According to DFT (LDA), trigonal Cs2SnF6 [P-3m1, #164] has a unit cell volume of 156.4 Å³ and a number of formula units Z of 1.
At the DFT-r2SCAN level, tetragonal MnFeRh2 [P4/mmm, #123] shows a unit cell volume (Z = 1) of 55.24 Å³.
At the DFT-PBEsol level, monoclinic AuIn4 [C2/m, #12] shows a unit cell volume of 240.8 Å³, a number of atoms in the cell of 10 and a volume per atom of 24.08 Å³.
At the r2SCAN+rVV10 level, orthorhombic Rb5Cd2Tl11 [Amm2, #38] shows a unit cell volume (36 atoms) of 1269 Å³.
At the DFT-PBE level, AuAsO2 [R-3m] shows a unit cell volume (hexagonal axes, Z = 3) of 178.1 Å³.
At the PET-OMat-S (machine-learned potential) level, monoclinic Sc6AlGaSi4 [C2/m, #12] shows a unit cell volume of 453.4 Å³, a number of formula units Z of 2 and a volume per atom of 18.89 Å³.
According to DFT (LDA), trigonal In2AlSb3 [P3m1, #156] has a unit cell volume (6 atoms) of 188.7 Å³.
At the DFT-HSE06 level, NbRh2Al3 [P4/mmm] shows a unit cell volume (6 atoms) of 85.33 Å³.
According to PET-OMat-S+D3(BJ) (machine-learned potential), rhombohedral Zn2Pb2SnS5 [R3m, #160] has a unit cell volume (hexagonal axes, Z = 3) of 641.2 Å³.
At the r2SCAN+D4 level, rock-salt EuS [Fm-3m, #225] shows a unit cell volume of 200.2 Å³ and a number of formula units Z of 4.
According to r2SCAN+rVV10, orthorhombic K2Sr2OI4 [Ibam, #72] has a unit cell volume of 1294 Å³, a number of atoms in the cell of 36 and a volume per atom of 35.94 Å³.
According to SevenNet-0 (machine-learned potential), Cs6O2BrI [P4/mmm] has a unit cell volume of 406.7 Å³ and a number of atoms in the cell of 10.
According to DFT-r2SCAN, cubic Li2PdAl [F-43m, #216] has a unit cell volume of 223.2 Å³, a number of formula units Z of 4 and a volume per atom of 13.95 Å³.
According to MACE-MPA-0 (machine-learned potential), tetragonal CaLa2Cu2O6 [I4/mmm, #139] has a unit cell volume of 287.9 Å³ and a number of atoms in the cell of 22.
According to DFT-PBE, trigonal RbVMoCl6 [P3m1, #156] has a unit cell volume (Z = 1) of 273.9 Å³.
At the PBE+U level, Cs2In2Mn2O7 [P-31m] shows a unit cell volume of 203.3 Å³, a number of formula units Z of 1 and a volume per atom of 15.64 Å³.